## Cu2HgSiTe4(001) grown on Ga2Te5(121)
r2SCAN+rVV10 with HSE06 band edges results
valence band discontinuity ΔE_v (positive if higher in Cu2HgSiTe4): 1.03 eV
conduction band discontinuity ΔE_c (positive if higher in Cu2HgSiTe4): 0.23 eV

## Ga6 Y1 Zr1 [#123]
r²SCAN results
average Bader volume of Y: 14.8 Å^3
average Bader volume of Zr: 15.3 Å^3
average Bader volume of Ga: 19.1 Å^3

## Co1 In1 S3 Ta1 [#11]
r²SCAN results
number of 3p electrons per sulfur atom in filled states: 4.6
centroid of the occupied S 3p PDOS (E_F = 0): -4.63 eV

## F4 K1 La1 [#62]
r²SCAN results
hole eff. mass (b direction): 14 m₀
effective mass of holes in the c direction: 19 m₀
hole effective mass along the a axis: 23 m₀

## Au1 Pt2 Sr3 [#65]
r²SCAN results
imaginary part of the dielectric constant due to interband transitions at 3 eV: 8.3
imaginary part of the dielectric constant due to interband transitions at 5 eV: 4.7

## MgMoF6 [R-3]
r2SCAN+U results
root-mean-square displacement of Mg along one axis at 298 K: 0.105 Å
root-mean-square displacement of Mo along one axis at 298 K: 0.094 Å
root-mean-square displacement of F along one axis at 298 K: 0.131 Å

## rock-salt CaPo
G₀W₀@r2SCAN, before the exciton results
calculated QP gap E_g (G₀W₀, no e–h interaction): 2.92 eV

## C10H6F3N [P212121]
r2SCAN+rVV10 results
average Bader volume of C: 9.6 Å^3
average Bader volume of H: 6.2 Å^3
average Bader volume of N: 16.7 Å^3
average Bader volume of F: 15.0 Å^3

## Ac2 Ce1 O6 Y1 [#14]
r2SCAN+U results
electric field gradient V_zz at Y: -3.26 ×10²¹ V/m²
asymmetry parameter η of the Y EFG tensor: 1
electric field gradient V_zz at Ac: -34.1 ×10²¹ V/m²
asymmetry parameter η of the Ac EFG tensor: 0.65

## Ag2 Au1 Ca1 [#14]
r²SCAN results
E_f: -0.4 eV atom⁻¹

## a-Pb0.14Te0.86O1.86
r2SCAN+rVV10 results
remark: a learned potential made the glass
density: 5.977 g/cm³
modulus of elasticity in tension: 40.496 GPa
mean cationic coordination number ⟨CN⟩: 4.362
mean bond length: 2.102 Å
E_form: -1.122 eV atom⁻¹

## C16H16O5S [P-1], Cl on O's site, site 2i at 0.1 0.23 0.45, in equilibrium with the phases into which the crystal would decompose
r2SCAN+rVV10 with HSE06 band edges results
remark: further charges may be stable
formation energy ΔE_f with the Fermi level at the center of the bandgap: 1.04 eV

## a-Ge0.15Te0.5S0.35
r2SCAN+rVV10 results
remark: a learned potential made the glass; the alloy has partly unmixed; this method failed its lab check; its conductivities tend to be low
Allen–Feldman thermal conductivity κ_AF at 300 K: 0.143 W m-1 K-1
thermal diffusivity at 300 K: 0.118 mm²/s

## Cr1 N5 Nb3 Ti1 [#44]
SCAN+rVV10 results
DOS near E_F (about ±0.2 eV): 0.483 states/eV per atom
spin polarisation near the Fermi level: 15.24 %
largest local magnetic moment (spin contribution): 2.633 μB

## Ag1 Pd2 Ti1 [#123]
r²SCAN results
number of 3d electrons per titanium atom in filled states: 2.7
centroid of the occupied Ti 3d PDOS (E_F = 0): -2.64 eV
number of 4d electrons per palladium atom in filled states: 9.3
centroid of the occupied Pd 4d PDOS (E_F = 0): -3.58 eV
number of 4d electrons per silver atom in filled states: 9.8
centroid of the occupied Ag 4d PDOS (E_F = 0): -5.03 eV

## RbCuCl3 [C2/c]
r2SCAN+rVV10 results
elastic stiffness C44: 3.6 GPa
elastic stiffness C55: 7.2 GPa
elastic stiffness C66: 11.8 GPa
elastic stiffness C15: -1.4 GPa
elastic stiffness C25: 1.0 GPa
elastic stiffness C35: 6.1 GPa

## Cr1 N1 Y2 [#166], +3% equibiaxial strain in (0001)
HSE06 results
net spin moment: 0.8 μB per atom

## danburite (CaSi2B2O8), (0 0 1) surface plane, outermost layer Si2O2, subsurface O, from the bulk band edges
HSE06 results
valence band maximum below the vacuum level: 8.8 eV

## Rh1 Ru1 Sn1 Zn1 [#216]
optB88-vdW results
remark: without LO-TO splitting
highest Γ-point phonon frequency: 187 cm-1

## Fm-3m BaO(100) on P21/m ZrS3(001)
r2SCAN+rVV10 with HSE06 band edges results
valence band discontinuity ΔE_v (positive if higher in BaO): 1.09 eV
conduction band discontinuity ΔE_c (positive if higher in BaO): 2.35 eV

## Ca2 O8 Zr3 [#12], chlorine incorporated on the oxygen sublattice (ClO), Wyckoff site 4i, x = 0.4, y = 0, z = 0.57
r2SCAN with HSE06 band edges results
remark: further charges may be stable
no-phonon line energy for hole trapping by the defect in charge state 0: 4.65 eV
relaxation energy for hole capture in charge state 0: 1.12 eV
mean phonon energy of the q → q + 1 hole-capture transition with q = 0: 62 meV
lower limit on the Huang–Rhys factor for hole capture by a center of charge 0: 18.2
crossing-point barrier for nonradiative multiphonon hole capture by the center in charge state 0: 2.76 eV
peak photon energy emitted if hole capture by the 0 charge state is radiative: 3.53 eV

## AgBiI4 [Imma]
optB86b-vdW results
density: 6.02 g/cm³
formation energy with respect to competing phases: 20 meV atom⁻¹

## La3 Si7 Sr2 [#189]
r²SCAN results
plasma energy ħω_p: 2.09 eV
root-mean-square Fermi velocity: 3.40 ×10⁵ m/s
ρ_0λ product: 43.2 ×10⁻¹⁶ Ω m²
smallest intraband plasma frequency: 1.24 eV
maximum plasma frequency: 3.17 eV
ρλ product along the best axis: 18.4 ×10⁻¹⁶ Ω m²

## C4H10BaN8O6 [#2]
r2SCAN+rVV10 results
hole effective mass at 13° from the b axis: 26 m₀
m_h* (13° from a*): 44 m₀

## Cr4 Ni2 Pd1 Pt1 [#65], at p = 10 GPa
HSE06 results
calculated band-gap energy: 0.0 eV

## N4 Nb1 Zr3 [#47]
PET-MAD-S 1.6 (machine-learned potential) results
average volume per atom: 12 Å3/atom

## YAG (Y3Al5O12) [#230], molybdenum incorporated on the yttrium sublattice (MoY), growth conditions giving the lowest defect formation energy
r2SCAN with HSE06 band edges results
defect formation energy of the +3 charge state for E_F at the valence band edge: -5.07 eV
defect formation energy of the +2 charge state for E_F at the valence band edge: -4.16 eV
defect formation energy of the +1 charge state for E_F at the valence band edge: -1.96 eV
defect formation energy of the -1 charge state for E_F at the valence band edge: 7.69 eV

## Se4 Sn1 Te8 Zn11 [#1]
r2SCAN+rVV10 results
modulus of rigidity: 18 GPa
modulus of elasticity in tension: 48 GPa

## Bi1 Ir2 O6 [#162]
HSE06 results
largest absolute integrated magnetization in any Ir atomic sphere: 0.61 μB
largest absolute integrated magnetization in any O atomic sphere: 0.16 μB

## K2AgAs [Cmcm]
r2SCAN+rVV10 results
vibrational contribution to the free energy at 50 K: 19 meV atom⁻¹
vibrational contribution to the free energy at 100 K: 12 meV atom⁻¹
vibrational contribution to the free energy at 200 K: -16 meV atom⁻¹
vibrational contribution to the free energy at 298 K: -56 meV atom⁻¹
vibrational contribution to the free energy at 600 K: -223 meV atom⁻¹
vibrational contribution to the free energy at 1000 K: -504 meV atom⁻¹

## Al4 Mn3 [#12]
r²SCAN results
elastic stiffness C46: -0.1 GPa

## Al4 As1 Sb3 [#215], hydrogen interstitial (H_i), growth conditions giving the lowest defect formation energy
r2SCAN+rVV10 with HSE06 band edges results
formation energy ΔE_f with the Fermi level at the center of the bandgap: 1.75 eV